First-principles data

MACE-MPA-0 (machine-learned potential) predicts that Ru2NiAl3 (Cmmm) has a unit cell volume of 157.2 Å³ and a number of atoms in the cell of 12.

r2SCAN gives orthorhombic Ca1 Cu1 Ga1 (Pnma, #62) a unit cell volume of 231.8 Å³ and a number of formula units Z of 4.

SevenNet-0 (machine-learned potential) gives orthorhombic Pb1 Se3 Sn2 (Immm, #71) a unit cell volume of 343.1 Å³ and a number of formula units Z of 2.

r2SCAN predicts that monoclinic Li2 O3 Tc1 (C2/m, #12) has a unit cell volume (24 atoms) of 208.1 Å³.

r2SCAN gives orthorhombic Bi1 Ca2 O6 V1 (Cmc21, #36) a unit cell volume (Z = 4) of 587.6 Å³.

r2SCAN predicts that cubic Cr1 Rh3 (Pm-3m, #221) has a unit cell volume (Z = 1) of 54.45 Å³.

BEEF-vdW predicts that UNI (P4/nmm) has a unit cell volume (Z = 2) of 155.0 Å³.

SOGGA11 gives orthorhombic Ba2 S3 Sr1 (Immm, #71) a unit cell volume of 385.7 Å³ and a number of atoms in the cell of 12.

PBEsol gives rocksalt HfN (Fm-3m, #225) a unit cell volume of 90.92 Å³ and a number of formula units Z of 4.

PBEsol gives CrRh4 (I4/mmm) a unit cell volume (Z = 2) of 130.8 Å³.

PBEsol gives tetragonal Al2 Cu1 Li1 Se4 (I-4, #82) a unit cell volume (Z = 2) of 351.6 Å³ and a volume per atom of 21.97 Å³.

PBE gives CsSrNi4As4 (P4/mmm) a unit cell volume of 210.7 Å³ and a number of formula units Z of 1.

r2SCAN predicts that wurtzite ZnO has a unit cell volume (Z = 2) of 47.10 Å³.

SevenNet-0 (machine-learned potential) gives trigonal Ga2 Hf1 N2 Ta3 (P3m1, #156) (remark: doubtful: it relaxed to a cell whose proportions differ from the given one's by over 8%) a unit cell volume (Z = 1) of 115.5 Å³.

PBEsol predicts that Ti2MoAl (Fm-3m) has a unit cell volume (Z = 4) of 248.6 Å³.

r2SCAN gives orthorhombic Mg1 Mn1 O4 Si1 (Imma, #74) a unit cell volume of 284.8 Å³ and a number of formula units Z of 4.

r2SCAN predicts that RhVO4 (P43) has a unit cell volume of 247.2 Å³, a number of formula units Z of 4 and a volume per atom of 10.30 Å³.

MACE-MPA-0 (machine-learned potential) predicts that tetragonal As1 Ge1 (P4/mmm, #123) has a unit cell volume of 40.04 Å³ and a number of atoms in the cell of 2.

GFN1-xTB (tight binding) predicts that hexagonal Ge1 Sn1 (P-6m2, #187) has a unit cell volume of 226.5 Å³ and a number of atoms in the cell of 8.

MACE-MPA-0 (machine-learned potential) gives trigonal Co2 Ge2 La1 Zr1 (P-3m1, #164) a unit cell volume of 111.7 Å³, a number of formula units Z of 1 and a volume per atom of 18.62 Å³.

PET-OMat-S (machine-learned potential) gives VFe6Ni7 (P4/mmm) a unit cell volume (14 atoms) of 158.0 Å³ and a volume per atom of 11.28 Å³.

HSEsol gives Pb15ZnTe16 (Im-3m) a unit cell volume (Z = 2) of 2095 Å³ and a volume per atom of 32.74 Å³.

r2SCAN predicts that triclinic As2 Cd2 Pb1 Sb2 Sn1 (P1, #1) has a unit cell volume of 259.1 Å³, a number of formula units Z of 1 and a volume per atom of 32.38 Å³.

PBE predicts that Hg3ZnS2Se2 (I4/mmm) has a unit cell volume (16 atoms) of 353.9 Å³.

AM05 predicts that MgAl5 (P-62m) has a unit cell volume (6 atoms) of 102.3 Å³.

r2SCAN gives cubic Ca1 Pb3 (Pm-3m, #221) a unit cell volume of 118.8 Å³, a number of formula units Z of 1 and a volume per atom of 29.69 Å³.

revPBE predicts that C15 ZrZn2 (Fd-3m, #227) has a unit cell volume (24 atoms) of 414.0 Å³.

PBE gives monoclinic Ge3 N8 Sn3 (Cc, #9) a unit cell volume (56 atoms) of 833.6 Å³.

r2SCAN+U predicts that BiMn7O12 (Cm) has a unit cell volume of 420.8 Å³ and a number of formula units Z of 2.

r2SCAN+rVV10 predicts that Na7TlCl8 (R-3m) has a unit cell volume (hexagonal axes, Z = 3) of 1090 Å³.

r2SCAN predicts that Pd3PtZn4 (I4/mmm) has a unit cell volume of 223.5 Å³ and a number of formula units Z of 2.

MACE-MPA-0 (machine-learned potential) predicts that WMn4Al (F-43m) has a unit cell volume of 294.3 Å³, a number of formula units Z of 4 and a volume per atom of 12.26 Å³.